Calculated properties

Calculations on Sc₄IrCu₃ [R-3m] with DFT-r2SCAN yield an unscreened free-electron (Drude) plasma energy of 4.41 eV, a lowest plasmon energy of 13.65 eV, a Q_LSP (−ε′/ε″) at 633 nm of 0.17, a solar absorptivity of the opaque material of 43 %, a fraction of daylight transmitted by a 10-nm-thick film of 44 % and a hyperbolic spectral bandwidth Δ(ħω) of 0.00 eV.
With DFT-r2SCAN, we obtain for PdAg [I4₁/amd] an unscreened free-electron (Drude) plasma energy of 4.83 eV, a lowest principal unscreened plasma frequency of 4.64 eV, a Q_LSP (−ε′/ε″) at 633 nm of 0.36, a solar absorptivity of the opaque material of 39 %, a fraction of daylight transmitted by a 10-nm-thick film of 26 % and a hyperbolic spectral bandwidth Δ(ħω) of 0.00 eV.
With DFT-r2SCAN, we obtain for Sc₂CBi [P6₃/mmc] an unscreened free-electron (Drude) plasma energy of 4.34 eV, a lowest principal unscreened plasma frequency of 1.32 eV, a lowest plasmon energy of 6.60 eV, a solar absorptivity of the opaque material of 45 %, a fraction of daylight transmitted by a 10-nm-thick film of 31 % and a hyperbolic spectral bandwidth Δ(ħω) of 0.29 eV.
With DFT-r2SCAN, we obtain for HfNbSi₂As₂ [P4mm] an unscreened free-electron (Drude) plasma energy of 3.70 eV, a lowest principal unscreened plasma frequency of 2.09 eV, a lowest plasmon energy of 19.86 eV, a solar absorptivity of the opaque material of 50 %, a fraction of daylight transmitted by a 10-nm-thick film of 22 % and a hyperbolic spectral bandwidth Δ(ħω) of 0.00 eV.
Calculations on YMgRhAu [F-43m] with DFT-r2SCAN yield an unscreened free-electron (Drude) plasma energy of 6.47 eV, a lowest plasmon energy of 12.34 eV, a Q_LSP (−ε′/ε″) at 633 nm of 0.76, a solar absorptivity of the opaque material of 30 %, a fraction of daylight transmitted by a 10-nm-thick film of 43 % and an interband ε2 averaged over 800–2500 nm of 18.
Calculations on V6CrGe [Amm2] with DFT-r2SCAN yield an unscreened free-electron (Drude) plasma energy of 3.54 eV, a lowest principal unscreened plasma frequency of 2.87 eV, a lowest plasmon energy of 17.47 eV, a solar absorptivity of the opaque material of 38 %, a fraction of daylight transmitted by a 10-nm-thick film of 18 % and a hyperbolic spectral bandwidth Δ(ħω) of 0.00 eV.
With DFT-r2SCAN, we obtain for BaCaZnIn [F-43m] an unscreened free-electron (Drude) plasma energy of 4.28 eV, a lowest plasmon energy of 3.59 eV, an optical transparency window width ΔE above the plasmon of 0.00 eV, a Q_LSP (−ε′/ε″) at 633 nm of 0.36, a solar absorptivity of the opaque material of 38 % and a fraction of daylight transmitted by a 10-nm-thick film of 30 %.
With r2SCAN+rVV10, we obtain for CoPt₃Te₈ [C2/m] an unscreened free-electron (Drude) plasma energy of 3.44 eV, a lowest principal unscreened plasma frequency of 2.93 eV, a lowest plasmon energy of 19.02 eV, a solar absorptivity of the opaque material of 42 %, a fraction of daylight transmitted by a 10-nm-thick film of 18 % and a hyperbolic spectral bandwidth Δ(ħω) of 0.00 eV.
Calculations on LaYPd2 [Amm2] with DFT-r2SCAN yield an unscreened free-electron (Drude) plasma energy of 4.20 eV, a lowest principal unscreened plasma frequency of 3.40 eV, a lowest plasmon energy of 11.06 eV, a solar absorptivity of the opaque material of 45 %, a fraction of daylight transmitted by a 10-nm-thick film of 32 % and a hyperbolic spectral bandwidth Δ(ħω) of 0.00 eV.
With DFT-r2SCAN, we obtain for Ba₂Au₃Zn₂ [Cmcm] an unscreened free-electron (Drude) plasma energy of 3.17 eV, a lowest principal unscreened plasma frequency of 3.04 eV, a lowest plasmon energy of 8.36 eV, a Q_LSP (−ε′/ε″) at 633 nm of 0.62, a solar absorptivity of the opaque material of 38 % and a fraction of daylight transmitted by a 10-nm-thick film of 37 %.
Calculations on Au7In2Ga2 [C2/m] with DFT-r2SCAN yield an unscreened free-electron (Drude) plasma energy of 5.68 eV, a lowest principal unscreened plasma frequency of 4.64 eV, a lowest plasmon energy of 10.53 eV, a Q_LSP (−ε′/ε″) at 633 nm of 0.86, a solar absorptivity of the opaque material of 24 % and a fraction of daylight transmitted by a 10-nm-thick film of 21 %.
Calculations on Nb2InC [R3m] with DFT-r2SCAN yield an unscreened free-electron (Drude) plasma energy of 4.31 eV, a lowest principal unscreened plasma frequency of 2.47 eV, a lowest plasmon energy of 17.73 eV, a solar absorptivity of the opaque material of 47 %, a fraction of daylight transmitted by a 10-nm-thick film of 24 % and a hyperbolic spectral bandwidth Δ(ħω) of 0.01 eV.
With DFT-r2SCAN, we obtain for NbMnPt₆ [P4/mmm] an unscreened free-electron (Drude) plasma energy of 3.53 eV, a lowest principal unscreened plasma frequency of 3.30 eV, a solar absorptivity of the opaque material of 38 %, a fraction of daylight transmitted by a 10-nm-thick film of 10 %, a hyperbolic spectral bandwidth Δ(ħω) of 0.00 eV and an interband ε2 averaged over 800–2500 nm of 40.
Calculations on Zr₅Pd₉P₇ [Amm2] with DFT-r2SCAN yield an unscreened free-electron (Drude) plasma energy of 1.44 eV, a lowest principal unscreened plasma frequency of 1.10 eV, a lowest plasmon energy of 19.03 eV, a solar absorptivity of the opaque material of 49 %, a fraction of daylight transmitted by a 10-nm-thick film of 27 % and a hyperbolic spectral bandwidth Δ(ħω) of 0.00 eV.
With r2SCAN+rVV10, we obtain for Ca₂CuZn [R3m] an unscreened free-electron (Drude) plasma energy of 5.18 eV, a lowest principal unscreened plasma frequency of 4.88 eV, a lowest plasmon energy of 10.10 eV, a Q_LSP (−ε′/ε″) at 633 nm of 2.1, a solar absorptivity of the opaque material of 23 % and a fraction of daylight transmitted by a 10-nm-thick film of 57 %.
Calculations on Y₅ZrPt₆ [Immm] with DFT-r2SCAN yield an unscreened free-electron (Drude) plasma energy of 5.19 eV, a lowest principal unscreened plasma frequency of 4.44 eV, a lowest plasmon energy of 10.98 eV, a Q_LSP (−ε′/ε″) at 633 nm of 0.24, a solar absorptivity of the opaque material of 40 % and a fraction of daylight transmitted by a 10-nm-thick film of 40 %.
With DFT-r2SCAN, we obtain for Ba₃In₄Sn₂ [C2/m] an unscreened free-electron (Drude) plasma energy of 2.03 eV, a lowest principal unscreened plasma frequency of 1.69 eV, a lowest plasmon energy of 10.12 eV, a solar absorptivity of the opaque material of 53 %, a fraction of daylight transmitted by a 10-nm-thick film of 27 % and a hyperbolic spectral bandwidth Δ(ħω) of 0.00 eV.
Calculations on Ca2CuZn6 [P-3m1] with DFT-r2SCAN yield an unscreened free-electron (Drude) plasma energy of 5.59 eV, a lowest principal unscreened plasma frequency of 5.19 eV, a lowest plasmon energy of 11.52 eV, a Q_LSP (−ε′/ε″) at 633 nm of 1.7, a solar absorptivity of the opaque material of 21 % and a fraction of daylight transmitted by a 10-nm-thick film of 28 %.
Calculations on LuCu₂ [Imma] with DFT-r2SCAN yield an unscreened free-electron (Drude) plasma energy of 5.03 eV, a lowest principal unscreened plasma frequency of 4.20 eV, a lowest plasmon energy of 6.19 eV, a Q_LSP (−ε′/ε″) at 633 nm of 1.1, a solar absorptivity of the opaque material of 30 % and a fraction of daylight transmitted by a 10-nm-thick film of 37 %.
With DFT-r2SCAN, we obtain for Ru6Ga5Sb [Immm] an unscreened free-electron (Drude) plasma energy of 6.19 eV, a lowest principal unscreened plasma frequency of 5.94 eV, a lowest plasmon energy of 1.67 eV, an optical transparency window width ΔE above the plasmon of 0.00 eV, a solar absorptivity of the opaque material of 41 % and a fraction of daylight transmitted by a 10-nm-thick film of 33 %.
With DFT-r2SCAN, we obtain for Y₂NiAg [P2₁/m] an unscreened free-electron (Drude) plasma energy of 3.69 eV, a lowest principal unscreened plasma frequency of 2.90 eV, a lowest plasmon energy of 11.86 eV, a Q_LSP (−ε′/ε″) at 633 nm of 0.33, a solar absorptivity of the opaque material of 38 % and a fraction of daylight transmitted by a 10-nm-thick film of 30 %.
Calculations on Pd3Pt2Al [Cmmm] with DFT-r2SCAN yield an unscreened free-electron (Drude) plasma energy of 5.17 eV, a lowest principal unscreened plasma frequency of 4.67 eV, a Q_LSP (−ε′/ε″) at 633 nm of 0.60, a solar absorptivity of the opaque material of 30 %, a fraction of daylight transmitted by a 10-nm-thick film of 22 % and a hyperbolic spectral bandwidth Δ(ħω) of 0.00 eV.
Calculations on Sc₃Mg₂Pd [Cmmm] with DFT-r2SCAN yield an unscreened free-electron (Drude) plasma energy of 2.68 eV, a lowest principal unscreened plasma frequency of 2.28 eV, a lowest plasmon energy of 12.24 eV, a Q_LSP (−ε′/ε″) at 633 nm of 0.35, a solar absorptivity of the opaque material of 41 % and a fraction of daylight transmitted by a 10-nm-thick film of 33 %.
With DFT-r2SCAN, we obtain for Ba₃Pd₂Ag₂Zn₄ [P-3m1] an unscreened free-electron (Drude) plasma energy of 3.88 eV, a lowest principal unscreened plasma frequency of 2.70 eV, a lowest plasmon energy of 6.83 eV, a Q_LSP (−ε′/ε″) at 633 nm of 0.47, a solar absorptivity of the opaque material of 40 % and a fraction of daylight transmitted by a 10-nm-thick film of 36 %.